monoclinic SnNbS2Se2 (Cm) / DFT (LDA) / unit cell volume 261.1 Å³ / number of atoms in the cell 12 / volume per atom 21.76 Å³
Cs2Rb2K3NaS4 (Fmm2) / DFT (LDA) / unit cell volume (48 atoms) 1469 Å³
GaAlSeS (P-3m1) / HSE06+D3 / unit cell volume 187.2 Å³ / number of formula units Z 2 / volume per atom 23.40 Å³
triclinic H4P2O2 (P1) / r2SCAN+D4 / unit cell volume (Z = 1) 91.68 Å³
trigonal MoCrN2 (P-3m1) / DFT-PBE (remark: doubtful) / unit cell volume 36.57 Å³ / number of formula units Z 1
WMoRu4Ir2 (Amm2) / DFT (r2SCAN) / unit cell volume 225.8 Å³ / number of atoms in the cell 16 / volume per atom 14.12 Å³
LiAlCu6 (P4/mmm) / DFT-PBEsol / unit cell volume (8 atoms) 94.05 Å³ / volume per atom 11.76 Å³
triclinic AlTlCu2SeS3 (P1) / HISS / unit cell volume 167.7 Å³ / number of formula units Z 1
tetragonal ZnRu3Ta8 (P4/mmm) / MACE-MPA-0 (machine-learned potential) / unit cell volume 200.0 Å³ / number of formula units Z 1
hexagonal B2NSb (P-6m2) / r2SCAN+rVV10 / unit cell volume (Z = 1) 71.97 Å³ / volume per atom 17.99 Å³
AlPt (P4/mmm) / hybrid DFT (HSE06) / unit cell volume 28.81 Å³ / number of formula units Z 1
orthorhombic ZnMgO2 (Imma) / MACE-MPA-0 (machine-learned potential) / unit cell volume 317.4 Å³ / number of formula units Z 8
monoclinic Si3O6Br (C2/m) / DFT (r2SCAN) / unit cell volume 1582 Å³ / number of atoms in the cell 80
monoclinic MoHfS4 (C2/m) / rev-vdW-DF2 / unit cell volume 234.9 Å³ / number of formula units Z 2
rhombohedral SnSi4C3Ge2 (R3m) / GFN1-xTB (tight binding) / unit cell volume (hexagonal axes, Z = 3) 478.1 Å³
monoclinic Rb2Ge2Se5 (P2_1/c) / hybrid DFT (HSE06) / unit cell volume (Z = 8) 2626 Å³
orthorhombic InSc4Se6 (Cmcm) / DFT (r2SCAN) / unit cell volume (Z = 4) 1034 Å³
monoclinic AlSc2N3 (C2/m) / BEEF-vdW / unit cell volume (24 atoms) 254.6 Å³ / volume per atom 10.61 Å³
hexagonal Ta3Sr8NaO15 (P6_3/m) / DFT (r2SCAN) / unit cell volume 884.5 Å³ / number of formula units Z 2
hexagonal Hf3WO8 (P-6m2) / rVV10 / unit cell volume 154.3 Å³ / number of formula units Z 1
rhombohedral HfAl2SrO6 (R32) / DFT-PBEsol / unit cell volume (hexagonal axes) 306.4 Å³ / number of formula units Z 3 / volume per atom 10.21 Å³
orthorhombic PtGe2Te3 (Immm) / DFT (r2SCAN) / unit cell volume (12 atoms) 288.9 Å³ / volume per atom 24.08 Å³
ZnCdW2O8 (P2) / DFT (r2SCAN) / unit cell volume 142.5 Å³ / number of formula units Z 1
monoclinic Ga3AlIn6P4As6 (Pm) / MACE-MPA-0 (machine-learned potential) / unit cell volume 521.4 Å³ / number of formula units Z 1
rhombohedral Pt2Ti2GeSi (R3m) / SevenNet-0 (machine-learned potential) / unit cell volume (hexagonal axes) 315.4 Å³ / number of formula units Z 3 / volume per atom 17.52 Å³
tetragonal Li2CN2 (I4/mmm) / DFT (r2SCAN) / unit cell volume (10 atoms) 116.4 Å³ / volume per atom 11.64 Å³
orthorhombic BeNaRbI4 (Pnma) / DFT (r2SCAN) / unit cell volume (Z = 4) 1151 Å³
MnBiO (R-3m) / DFT-PBEsol / unit cell volume (hexagonal axes, 18 atoms) 316.4 Å³
ScB3O6 (C2) / DFT (r2SCAN) / unit cell volume 229.6 Å³ / number of atoms in the cell 20 / volume per atom 11.48 Å³
rhombohedral GaRuCl6 (R-3) / SevenNet-l3i5 (machine-learned potential) / unit cell volume (hexagonal axes, 24 atoms) 518.8 Å³
orthorhombic Ga3Rh6ZrHf2 (Immm) / DFT (r2SCAN) / unit cell volume 368.7 Å³ / number of formula units Z 2
monoclinic WTiO4 (P2/m) / r2SCAN+U / unit cell volume 198.7 Å³ / number of formula units Z 3